DFT results

r²SCAN predicts that BaMgRuIn$_2$ (P4/mmm, no. 123) has a field gradient Vzz (Ba) of 1.26 ×10²¹ V/m², a field gradient's asymmetry (Ba) of 0.00, a quadrupole coupling size (Ba) of 7.21 MHz, a highest NQR line (Ba) of 3.61 MHz, a field gradient Vzz (Mg) of -3.78 ×10²¹ V/m² and a field gradient's asymmetry (Mg) of 0.00.

r²SCAN predicts that K$_2$Se$_2$O$_7$ (C2/c, no. 15) has a field gradient Vzz (K) of -0.92 ×10²¹ V/m², a field gradient's asymmetry (K) of 0.92, a quadrupole coupling size (K) of 1.34 MHz, a highest NQR line (K) of 0.761 MHz, a field gradient Vzz (Se) of 15.4 ×10²¹ V/m² and a field gradient's asymmetry (Se) of 0.10.